Computed values

Within r2SCAN, Cu1 O1 Sc1 Te1 [P4/nmm] is found to have a mean Cu on-site force constant of 52 N/m, a mean Sc on-site force constant of 155 N/m, a mean O on-site force constant of 172 N/m and a mean Te on-site force constant of 98 N/m.

Within r2SCAN, Sn2 Zr1 [Fddd] is found to have a mean Zr on-site force constant of 135 N/m and a mean Sn on-site force constant of 109 N/m.

Ca1 Ni2 O5 [Pmmn] was studied in r²SCAN+U, where its mean Ca on-site force constant equals 127 N/m, its mean Ni on-site force constant equals 373 N/m and its mean O on-site force constant equals 216 N/m.

Within r²SCAN+rVV10, Mg1 P1 Rb1 [P4/nmm] is found to have a mean Rb on-site force constant of 34 N/m, a mean Mg on-site force constant of 93 N/m and a mean P on-site force constant of 98 N/m.

Zn5TeSe4 [R3m] was studied in r2SCAN, where its mean Zn on-site force constant equals 96 N/m, its mean Te on-site force constant equals 148 N/m and its mean Se on-site force constant equals 130 N/m.

Within r²SCAN+rVV10, CsY(SeO3)Cl2 [P21/c] is found to have a mean Cs on-site force constant of 28 N/m, a mean Y on-site force constant of 213 N/m, a mean Se on-site force constant of 564 N/m, a mean Cl on-site force constant of 50 N/m and a mean O on-site force constant of 240 N/m.

Na2 O6 Pt1 Te1 [P-31c] was studied in r2SCAN, where its mean Na on-site force constant equals 61 N/m, its mean Pt on-site force constant equals 730 N/m, its mean Te on-site force constant equals 661 N/m and its mean O on-site force constant equals 237 N/m.

Gd2GeO5 [P21/c] was studied in r2SCAN, where its mean Gd on-site force constant equals 213 N/m, its mean Ge on-site force constant equals 587 N/m and its mean O on-site force constant equals 215 N/m.

Within r²SCAN+rVV10, ZnV2O2F8 [P-1] is found to have a mean Zn on-site force constant of 168 N/m, a mean V on-site force constant of 743 N/m, a mean O on-site force constant of 338 N/m and a mean F on-site force constant of 152 N/m.

Mg3 O7 Ti2 [Cmc21] was studied in r2SCAN, where its mean Mg on-site force constant equals 153 N/m, its mean Ti on-site force constant equals 357 N/m and its mean O on-site force constant equals 210 N/m.

CuAl2-type FeSn2 was studied in r2SCAN, where its mean Fe on-site force constant equals 102 N/m and its mean Sn on-site force constant equals 97 N/m.

Cr3 Cu2 S8 Sn1 [R-3m] was studied in r2SCAN, where its mean Cu on-site force constant equals 79 N/m, its mean Cr on-site force constant equals 172 N/m, its mean Sn on-site force constant equals 176 N/m and its mean S on-site force constant equals 147 N/m.

Ge1 Lu2 O5 [C2/c] was studied in r2SCAN, where its mean Lu on-site force constant equals 243 N/m, its mean Ge on-site force constant equals 618 N/m and its mean O on-site force constant equals 238 N/m.

Br1 Ca2 H3 [P-3m1] was studied in r2SCAN, where its mean Ca on-site force constant equals 91 N/m, its mean H on-site force constant equals 49 N/m and its mean Br on-site force constant equals 50 N/m.

Al1 O6 Sr2 W1 [I4/mmm] was studied in r²SCAN+U, where its mean Sr on-site force constant equals 108 N/m, its mean Al on-site force constant equals 278 N/m, its mean W on-site force constant equals 607 N/m and its mean O on-site force constant equals 213 N/m.

Within r2SCAN, La6 O12 Sb4 Te3 [Fd-3m] is found to have a mean La on-site force constant of 154 N/m, a mean Sb on-site force constant of 273 N/m, a mean O on-site force constant of 149 N/m and a mean Te on-site force constant of 75 N/m.

Within r2SCAN, L12 Pt3Zn [Pm-3m] is found to have a mean Pt on-site force constant of 176 N/m and a mean Zn on-site force constant of 84 N/m.

Ag2MgSnTe4 [I-4] was studied in r²SCAN+rVV10, where its mean Ag on-site force constant equals 50 N/m, its mean Mg on-site force constant equals 81 N/m, its mean Sn on-site force constant equals 147 N/m and its mean Te on-site force constant equals 103 N/m.

Ag1 Br3 Rb2 [Pnma] was studied in r²SCAN+rVV10, where its mean Rb on-site force constant equals 30 N/m, its mean Ag on-site force constant equals 42 N/m and its mean Br on-site force constant equals 43 N/m.

Within r²SCAN+rVV10, Hf1 Mn2 Se6 [C2/m] is found to have a mean Mn on-site force constant of 160 N/m, a mean Hf on-site force constant of 147 N/m and a mean Se on-site force constant of 116 N/m.

I6 O18 Rb2 Sn1 [R-3] was studied in r2SCAN, where its mean Rb on-site force constant equals 38 N/m, its mean Sn on-site force constant equals 405 N/m, its mean I on-site force constant equals 589 N/m and its mean O on-site force constant equals 216 N/m.

Within r²SCAN+rVV10, F3 O2 Re1 [P21/c] is found to have a mean Re on-site force constant of 1162 N/m, a mean O on-site force constant of 377 N/m and a mean F on-site force constant of 183 N/m.

Within r²SCAN+rVV10, Ag2CdSiTe4 [I-42m] is found to have a mean Ag on-site force constant of 57 N/m, a mean Cd on-site force constant of 66 N/m, a mean Si on-site force constant of 170 N/m and a mean Te on-site force constant of 117 N/m.

Within r²SCAN+U, Ca3Cr2Si3O12 [Ia-3d] is found to have a mean Ca on-site force constant of 156 N/m, a mean Cr on-site force constant of 370 N/m, a mean Si on-site force constant of 682 N/m and a mean O on-site force constant of 289 N/m.

Ba10 Bi4 O3 [I4/mmm] was studied in r²SCAN+rVV10, where its mean Ba on-site force constant equals 54 N/m, its mean Bi on-site force constant equals 50 N/m and its mean O on-site force constant equals 54 N/m.

Within r²SCAN+rVV10, Ga1 In1 Mg1 Se4 [I-4] is found to have a mean Mg on-site force constant of 95 N/m, a mean In on-site force constant of 145 N/m, a mean Ga on-site force constant of 158 N/m and a mean Se on-site force constant of 122 N/m.

Within r2SCAN, Al1 B2 Li3 O6 [P-1] is found to have a mean Li on-site force constant of 81 N/m, a mean Al on-site force constant of 460 N/m, a mean B on-site force constant of 632 N/m and a mean O on-site force constant of 358 N/m.

Within r2SCAN, Ni2In-type MnPtGa is found to have a mean Mn on-site force constant of 95 N/m, a mean Pt on-site force constant of 139 N/m and a mean Ga on-site force constant of 135 N/m.

Co3 Mn1 Te4 [P-43m] was studied in r2SCAN, where its mean Co on-site force constant equals 101 N/m, its mean Mn on-site force constant equals 108 N/m and its mean Te on-site force constant equals 110 N/m.

Within r²SCAN+U, Ga1 Ni1 O4 Sc1 [Imma] is found to have a mean Ni on-site force constant of 195 N/m, a mean Sc on-site force constant of 278 N/m, a mean Ga on-site force constant of 315 N/m and a mean O on-site force constant of 218 N/m.

Er1 Na1 O2 [R-3m] was studied in r2SCAN, where its mean Na on-site force constant equals 53 N/m, its mean Er on-site force constant equals 270 N/m and its mean O on-site force constant equals 152 N/m.

Er1 O6 Rh1 Sr3 [R-3c] was studied in r2SCAN, where its mean Sr on-site force constant equals 120 N/m, its mean Er on-site force constant equals 302 N/m, its mean Rh on-site force constant equals 497 N/m and its mean O on-site force constant equals 160 N/m.